Calculated properties

Hf₂ZrSi₂ [P4/mbm] was studied in r2SCAN meta-GGA, where its L* equals 75, its color coordinate a* equals 1, its CIELAB b* equals 4 and its C*_ab equals 4.
YbGeI₄ [C2/m] was studied in r²SCAN+rVV10, where its conduction-band effective mass equals 0.49 m_0.
The (010) surface of La2PtSi2 [C2/m] (6.4 Å film) was studied in GGA-PBEsol, where its average nearest-neighbour interatomic distance equals 2.617 Å, its film thickness measured between the outermost atomic centers equals 4.339 Å and its minimum interatomic distance equals 2.316 Å.
Sr₂Pd₃O₈ [R3̄m] was studied in r2SCAN meta-GGA, where its rms vibrational amplitude of strontium in the c direction at 298 K equals 0.085 Å, its root-mean-square displacement of strontium perpendicular to the c axis at 298 K equals 0.080 Å, its rms vibrational amplitude of palladium in the c direction at 298 K equals 0.077 Å, its root-mean-square displacement of palladium perpendicular to the c axis at 298 K equals 0.061 Å, its rms vibrational amplitude of oxygen in the c direction at 298 K equals 0.091 Å and its root-mean-square displacement of oxygen perpendicular to the c axis at 298 K equals 0.081 Å.
Within r²SCAN+U, Fe₅Ru₃O₁₅ [P6₃22] is found to have a formation energy from the elements of -1.41 eV/atom.
Within r2SCAN meta-GGA, MgV₄Se₈ [C2/m] is found to have a mass per unit volume of 5.18 g/cm^3.
Sr2Fe2O5 [Pbcm] was studied in r²SCAN+U, where its total magnetic moment per atom equals 0.00 Bohr magnetons per atom.
BaCaIr₂Si₂ [P4mm] was studied in r²SCAN+rVV10, where its incompressibility equals 45 GPa.
Within PET-OMat-S (machine-learned potential), Nb2AlC [R3m] (remark: without LO-TO splitting) is found to have a top zone-centre optical mode of 630 cm^-1.
ScTiPd₂ [Fm3̄m] was studied in r2SCAN meta-GGA, where its total magnetic moment per atom equals 0.00 Bohr magnetons per atom.
Mg₆In₅Bi [Cmmm] was studied in r2SCAN meta-GGA, where its mean net atomic charge of Mg from Bader analysis equals 1.41 e, its mean net atomic charge of In from Bader analysis equals -1.39 e and its mean net atomic charge of Bi from Bader analysis equals -1.53 e.
Within r2SCAN meta-GGA, the As 3d core level of ZnInAsTe [R3m] (reference: arsenic, in space group 166) is found to have a binding energy below the valence band edge of 40.07 eV, a binding energy shift ΔE_B of -1.63 eV, an initial-state core-level shift of -1.86 eV and a final-state screening contribution to the chemical shift of 0.24 eV.
Within r2SCAN meta-GGA, CaMg5In2 [Immm] is found to have a volume per atom of 24.5 Å³ per atom.
Within SOGGA, In2Ga3P4Sb [R3m] is found to have a Hill-averaged shear modulus G_H of 35.33 GPa, a VRH Young's modulus of 90.66 GPa, a stiffness matrix element C11 of 120.0 GPa, a stiffness matrix element C12 of 48.03 GPa, a stiffness matrix element C13 of 38.24 GPa and a stiffness matrix element C33 of 138.4 GPa.
Oxygen-site carbon adjacent to a hydrogen interstitial defect in monoclinic ZrO₂ [P2₁/c] was studied in HSE06 hybrid DFT, where its metastable (+/0) defect level above the top of the valence band equals 3.33 eV, its metastable (+/0) defect level below the bottom of the conduction band equals 1.87 eV, its metastable (0/-) defect level above the top of the valence band equals 2.49 eV, its metastable (0/-) defect level below the bottom of the conduction band equals 2.71 eV, its metastable (2-/3-) defect level above the top of the valence band equals 2.98 eV and its metastable (2-/3-) defect level below the bottom of the conduction band equals 2.23 eV.
Within r²SCAN+SOC, p-type carriers in elpasolite Cs₂NaBiF₆ (remark: The holes are so heavy that they may hop rather than move in bands, which the calculation assumes) is found to have a largest ratio of power factor to scattering time at 300 K of 17 ×10¹⁰ W/(m K² s), a largest ratio of power factor to scattering time at 600 K of 19 ×10¹⁰ W/(m K² s) and a largest ratio of power factor to scattering time at 900 K of 18 ×10¹⁰ W/(m K² s).
Within r2SCAN meta-GGA, BaSr₂Au₆ [P6/mmm] is found to have an elastic shear modulus of 17.8 GPa, a modulus of elasticity of 48.3 GPa, a lateral contraction ratio ν of 0.35, a mass per unit volume of 10.4 g/cm^3, a hydrostatic bulk modulus of 47.9 GPa and an elastic anisotropy index Aᵁ of 0.82.
CaLa₂Ta₂N₆ [I4/mmm] was studied in r2SCAN meta-GGA, where its density of states effective mass for electrons equals 0.59 m_0, its effective conduction band density of states (300 K) equals 1.1e+19 cm^-3, its splitting between the lowest and second-lowest conduction bands equals 0.09 eV, its hole eff. mass equals 0.82 m_0, its m*_DOS,h equals 1.8 m_0 and its N_v at 300 K equals 5.9e+19 cm^-3.
Within r2SCAN meta-GGA, LiGd₄CuO₈ [Cmmm] is found to have a 2p-projected electron count per O site in the occupied bands of 4.9 and a VBM-referenced center of mass of the occupied O 2p partial DOS of -2.11 eV.
ZrF [R3̄m] was studied in r²SCAN+rVV10, where its volume-normalised absorption cross-section of a small spherical particle in water over 400–700 nm equals 11 μm²/μm³ and its volume-normalised absorption cross-section of a small spherical particle in water over 700–1350 nm equals 4.6 μm²/μm³.
HgCdTeS [R3m] was studied in r²SCAN+SOC (remark: The undoped crystal's own electrons and holes change the coefficient by 10 μV/K or more up to 10¹⁹ per cm³ at 300 K, up to 10¹⁹ at 600 K and up to 10²⁰ at 900 K, and the second set's often at heavier doping and lower temperature too. Those values, of which some even have their sign reversed, hang on the gap, and on giving electrons and holes the same relaxation time. r2SCAN can close a real gap. HSE06 gives these bands a gap of 0.04 eV), where its undoped a-axis Seebeck coefficient at 300 K equals 30 μV/K, its undoped a-axis Seebeck coefficient at 600 K equals 22 μV/K, its undoped a-axis Seebeck coefficient at 900 K equals 13 μV/K, its c-axis Seebeck coefficient α_c (undoped, T = 300 K) equals -59 μV/K, its c-axis Seebeck coefficient α_c (undoped, T = 600 K) equals -121 μV/K and its c-axis Seebeck coefficient α_c (undoped, T = 900 K) equals -145 μV/K.
TaHSeS [R3m] was studied in r²SCAN+rVV10, where its distance to the convex hull equals 1 meV per atom, its cohesive energy of the solid equals 5.05 eV/atom, its mass per unit volume equals 7.57 g/cm^3 and its formation energy per atom including spin-orbit coupling equals -0.929 eV/atom.
Gallium-site beryllium adjacent to a hydrogen interstitial defect in GaAs was studied in r2SCAN meta-GGA, where its pairing energy (> 0 is attractive) for Be_Ga⁻ + Hᵢ⁺ ⇌ (Be_Ga-Hᵢ)⁰ equals 0.67 eV.
Th₇Os₃ [P6₃mc] was studied in r2SCAN meta-GGA, where its formation energy from the elements equals -0.35 eV/atom.